HSE06 gives the (110) surface of stannite CuZn2GaSe4 (space group I-42m) (ending in CuGaSe2 over Zn2Se2, from the bulk band edges) a surface electron affinity χ of 4.02 eV.
r2SCAN+U gives double perovskite IrFeSr2O6 (space group P2_1/c) a maximum ρλ over the transport axes of 30.2 ×10⁻¹⁶ Ω m² and a spin polarization P of the electric current of -100 %.
r2SCAN with HSE06 band edges gives Be5Au on Ge(001) (remark: this method failed its lab check) an electron Schottky barrier of 0.61 eV and a hole Schottky barrier of 0.04 eV.
r²SCAN gives NiCo5Ti4 (space group P4/mmm) a second-order elastic constant C11 of 265 GPa, a second-order elastic constant C12 of 123 GPa, a second-order elastic constant C13 of 107 GPa, a second-order elastic constant C33 of 287 GPa, a second-order elastic constant C44 of 99.3 GPa and a second-order elastic constant C66 of 113 GPa.
r²SCAN gives NaSeO2Br (space group P2_1/m) an average Bader charge of Na of 0.89 e, an average Bader charge of Se of 2.00 e, an average Bader charge of Br of -0.73 e and an average Bader charge of O of -1.08 e.
r2SCAN+D3(BJ)-ATM predicts that ZnNb2 (space group I4/mcm) has a DOS within ~0.2 eV of E_F of 0.736 states/eV per atom.
r2SCAN with HSE06 band edges gives Zr replacing La in YLa3O6 (space group R-3) (at the chemical potential limit most favorable to the defect) a formation energy with the Fermi level at midgap of -0.68 eV.
r²SCAN predicts that a (100)-oriented NiCs2H4 surface (space group I4/mmm) (6.1 Å thick layer) has a calculated minimum direct band gap of 1.816 eV.
HSE06 gives CuScSrTe3 (space group Cmcm) a calculated energy gap of 0.98 eV.
r2SCAN with HSE06 band edges gives TiN on AlP(110) (remark: this method failed a lab check: a barrier's change between two contacts on one III–V crystal; this method failed a lab check: a barrier's change between two nitrides or other such compounds on Si or Ge) an electron Schottky barrier of 0.38 eV and a hole Schottky barrier of 1.88 eV.
r²SCAN gives Sc8N5 (space group R-3m) a Drude plasma frequency in the a direction of 3.7 eV and a plasma frequency ω_p along c of 1.2 eV.
r²SCAN predicts that GaPtCu2 (space group P4/mmm) has an intensity reflection coefficient at 450 nm of 52 %, an intensity reflection coefficient at 550 nm of 54 %, an intensity reflection coefficient at 633 nm of 60 % and an intensity reflection coefficient at 650 nm of 61 %.
r²SCAN predicts that In2Rh3V (space group P4/mmm) has an electric field gradient V_zz at V of 2.12 ×10²¹ V/m², a quadrupole asymmetry parameter for vanadium of 0.75, a V quadrupolar coupling constant C_Q (absolute value) of 2.67 MHz, a highest nuclear quadrupole resonance frequency of vanadium of 0.539 MHz, an electric field gradient V_zz at In of -5.24 ×10²¹ V/m² and a quadrupole asymmetry parameter for indium of 0.04.
r2SCAN+rVV10 gives Cr2S2ICl (space group Pmm2) a Curie temperature T_C of 169 K, a mean-field ordering temperature of 334 K, a θ_CW of 332 K and a magnon energy bandwidth of 90 meV.
r2SCAN shifted to the HSE06 gap gives La(OH)Se (space group P21/m) a lowest photon energy with direct absorption coefficient α_dir ≥ 1 μm⁻¹ of 3.63 eV, a calculated offset of the absorption onset above the band gap of 0.33 eV, a lowest photon energy with direct absorption coefficient α_dir ≥ 10 μm⁻¹ of 3.90 eV, a direct optical absorption coefficient α at λ = 589 nm of 0.00 per μm and a theoretical maximum power conversion efficiency of a 0.5 μm thick solar cell from direct absorption of 0.7 %.
r2SCAN+rVV10 predicts that NpO2(NO3)2·3H2O (space group P-1) has an absolute local spin moment on Np including SOC of 0.73 μB and a net μ_spin (SOC) of 0.93 μB per formula unit.
r2SCAN+D3(BJ) gives Al4GaN2As3 (space group I-4m2) (remark: doubtful) a harmonic mean of the directional hole effective masses of 0.436 m₀.
r²SCAN predicts that TbKP4O12 (space group P2_1) has a maximum Pockels coefficient r_max of 0.89 pm/V, a maximum n³r of 3.71 pm/V and a maximum electro-optic figure of merit n³r/ε (ε along the field) of 0.57 pm/V.
PBEsol predicts that a neutral S interstitial in Pb6S2Se3Te (space group P-3m1) (36-atom cell, μ_i = μ_i(pure element)) has an E_f of 1.27 eV.
r2SCAN+rVV10 gives glassy Al0.39B0.22Ca0.2Si0.19O1.5 (remark: a learned potential made the glass) a material density of 2.71 g/cm3.
r2SCAN + SOC predicts that disilver sulfide (Ag2S) (space group P2_12_12_1) (remark: The undoped crystal's own electrons and holes change the coefficient by 10 μV/K or more up to 10²⁰ per cm³ at 300 K, up to 10²⁰ at 600 K and up to 10²⁰ at 900 K, and the second set's often at heavier doping and lower temperature too. Those values, of which some even have their sign reversed, hang on the overlap, and on giving electrons and holes the same relaxation time. r2SCAN can close a real gap. HSE06 gives these bands a gap of 0.11 eV) has an intrinsic σ/τ along the a axis at 300 K of 1.5 ×10¹⁸ per Ω m s, an intrinsic σ/τ along the a axis at 600 K of 3.7 ×10¹⁸ per Ω m s, an intrinsic σ/τ along the a axis at 900 K of 6.5 ×10¹⁸ per Ω m s, a σ_b/τ (undoped, 300 K) of 1.4 ×10¹⁸ per Ω m s, a σ_b/τ (undoped, 600 K) of 3.8 ×10¹⁸ per Ω m s and a σ_b/τ (undoped, 900 K) of 6.9 ×10¹⁸ per Ω m s.
r2SCAN + SOC predicts that holes in the valence band of half-Heusler IrHfSb (space group F-43m) has a Seebeck coefficient (1e+18 cm⁻³ doping, 600 K) of 592 uV/K, a Seebeck coefficient (1e+19 cm⁻³ doping, 600 K) of 395 uV/K, a Seebeck coefficient (1e+20 cm⁻³ doping, 600 K) of 210 uV/K and a Seebeck coefficient (1e+21 cm⁻³ doping, 600 K) of 87 uV/K.
r²SCAN predicts that YMg5Ni2 (space group Immm) has a second-order elastic constant C11 of 72.4 GPa, a second-order elastic constant C12 of 44.3 GPa, a second-order elastic constant C13 of 57.1 GPa, a second-order elastic constant C22 of 107 GPa, a second-order elastic constant C23 of 30.9 GPa and a second-order elastic constant C33 of 93.8 GPa.
r2SCAN and r2SCAN+rVV10 predicts that BaSrSeS (space group R3m) has an ε(0) of 11.3.